Computed values

According to DFT-PBEsol, rock-salt BaS (Fm-3m) (+1.6% biaxial strain in the (001) plane) has a strain energy of 5.070 meV/atom and a mean in-plane stress (negative in compression) of 1.675 GPa.